We ran r2SCAN+rVV10 on Tl5BrCl4 (R-3m) and found that its effective mass of conduction electrons within the a–b plane is 0.35 mₑ and its effective mass of electrons along the crystallographic c axis is 0.34 mₑ.
We ran r2SCAN + SOC on p-type transport in orthorhombic LiP5 (Pna2_1) and found that its (S²σ/τ)_max at T = 300 K is 12 ×10¹⁰ W/(m K² s), its (S²σ/τ)_max at T = 600 K is 24 ×10¹⁰ W/(m K² s) and its (S²σ/τ)_max at T = 900 K is 33 ×10¹⁰ W/(m K² s).
We ran r2SCAN with hybrid band edges on amorphous Ti0.6Mg0.4O1.6/4H-SiC (remark: a learned potential made the glass) and found that its E_v(4H-SiC) - E_v(Ti0.6Mg0.4O1.6) is 2.125 eV.
We ran r2SCAN shifted to the HSE06 gap on monoclinic CaNaB5O9 (P2_1/c) and found that its optical absorption edge at 1 μm⁻¹ (direct transitions only) is 7.68 eV, its calculated E_onset − E_g is 0.41 eV, its optical absorption edge at 10 μm⁻¹ (direct transitions only) is 8.49 eV, its linear absorption coefficient (direct transitions, 589 nm) is 0.00 per μm and its maximum theoretical PV efficiency for a 0.5-micrometer-thick absorber (direct absorption only) is 0.0 %.
When La3SbO3 (C2/m) is calculated with r2SCAN meta-GGA, the calculated direct band gap with SOC is 1.11 eV.
When monoclinic Sr2MgB2O6 (C2/m) is calculated with an estimate of Ce³⁺'s light (r2SCAN+U ΔSCF and a learned potential's force constants, scaled to measurement), the predicted energy of the 5d–4f luminescence of Ce³⁺ is 2.82 eV.
We ran DFT-LDA on orthorhombic HfCrCN (Pmma) (superlattice with 2/2 periodicity) (remark: doubtful) and found that its atomic volume is 10 Å³ per atom.
When Pb3WO6 (Fm-3m) is calculated with mBJ, the conduction-band effective mass is 0.51 mₑ.
We ran r2SCAN meta-GGA on monoclinic Pu3Ba2O8 (C2/m) and found that its E_hull is 92 meV per atom, its energy of cohesion is 6.11 eV/atom, its D_calc is 7.68 g/cm3 and its ΔE_f with SOC is -3.334 eV/atom.
When an oxygen-site vacancy in orthorhombic InLaSrO4 (Pca2_1) (4a site at (0.03, 0.46, 0.78)) is calculated with r2SCAN with HSE06 band edges (remark: further charges may be stable), the FWHM at 300 K of the luminescence from hole capture by a centre of charge +1 is 0.59 eV.
We ran HSE06 + SOC on tetragonal In2GeS (I-42d) and found that its Seebeck tensor component S_aa at 600 K without doping is -458 μV K⁻¹, its Seebeck tensor component S_aa at 900 K without doping is -290 μV K⁻¹, its intrinsic c-axis thermopower at 600 K is -450 μV K⁻¹ and its intrinsic c-axis thermopower at 900 K is -279 μV K⁻¹.
When Ti2TaW2Mo4 (C2/m) is calculated with r2SCAN meta-GGA, the plasma frequency is 5.66 eV, the rms electron group velocity at E_F is 5.22 ×10⁵ m/s, the ρλ is 8.50 ×10⁻¹⁶ Ω m², the lowest Drude plasma frequency is 4.65 eV, the max. plasma freq. is 6.40 eV and the ρλ along the most favorable axis is 6.79 ×10⁻¹⁶ Ω m².
When neutral interstitial hydrogen in orthorhombic ordered ZnSe0.75Te0.25 (Pmm2) (periodic cell with 32 atoms) is calculated with r2SCAN+D3(BJ), the maximum change in position of a host atom is 0.319 angstrom.
When a (10-2) slab of monoclinic CoSr2F6 (P2_1/c) (outermost layer F, subsurface F and Sr, from the bulk band edges) is calculated with HSE06 hybrid DFT, the surface IP is 7.0 eV.
When hexagonal RhNbGe (P-6m2) is calculated with r2SCAN meta-GGA, the mean atoms-in-molecules (AIM) basin volume for Nb is 13.6 Å3, the mean atoms-in-molecules (AIM) basin volume for Rh is 17.0 Å3 and the mean atoms-in-molecules (AIM) basin volume for Ge is 15.2 Å3.
When cubic Ti3Ge (Pm-3n) is calculated with RPA@r2SCAN, the enthalpy of formation is -0.4 eV/atom.